Calculated properties

r2SCAN gives Cd2Zn2Te3Se (Cmm2) a volume of the unit cell of 482.7 Å³ and a number of formula units Z of 2.

PBEsol predicts that Zr4CoNi (I422, tetragonal) has a volume of the unit cell (12 atoms) of 211.3 Å³.

PBEsol gives simple cubic Po a volume of the unit cell (1 atom) of 35.85 Å³ and a volume per atom of 35.85 Å³.

LDA predicts that MgGePN (I2_12_12_1, orthorhombic) has a volume of the unit cell of 251.0 Å³ and a number of atoms in the cell of 16.

TPSS predicts that Y4Hf2TiSnO14 (C2/m, monoclinic) has a volume of the unit cell of 560.4 Å³, a number of formula units Z of 2 and a volume per atom of 12.74 Å³.

SevenNet-0 (machine-learned potential) predicts that FeCo3Ni3 (I4mm, tetragonal) has a volume of the unit cell of 152.9 Å³, a number of atoms in the cell of 14 and a volume per atom of 10.92 Å³.

HSE06 gives zircon-type ZrSiO4 a volume of the unit cell (Z = 4) of 261.4 Å³.

r2SCAN gives Ni2CuSi (I4/mmm, tetragonal) a volume of the unit cell of 85.79 Å³ and a number of atoms in the cell of 8.

PBEsol predicts that GaAlP2 (F-43m) has a volume of the unit cell of 1299 Å³ and a number of formula units Z of 16.

r²SCAN+rVV10 gives Sn2(PO4)F (P2_1/c, monoclinic) a volume of the unit cell (32 atoms) of 517.4 Å³.

r2SCAN gives Mg3Rh3Bi (R-3m) a volume of the unit cell (hexagonal axes) of 371.5 Å³ and a number of atoms in the cell of 21.

HSE06 predicts that Ga3AlPAs3 (Amm2, orthorhombic) has a volume of the unit cell of 356.6 Å³ and a number of formula units Z of 2.

r²SCAN+rVV10 gives Ag3Au2In5Se10 (P1, triclinic) a volume of the unit cell of 547.0 Å³ and a number of atoms in the cell of 20.

r²SCAN+rVV10 predicts that Ba3Hf3Ge2S11 (P-1, triclinic) has a volume of the unit cell (Z = 2) of 925.3 Å³.

PBEsol gives hR3-CaSi2 a volume of the unit cell (hexagonal axes, 9 atoms) of 197.9 Å³.

r2SCAN gives InGa4AlSb6 (P3m1, trigonal) a volume of the unit cell of 359.6 Å³ and a number of formula units Z of 1.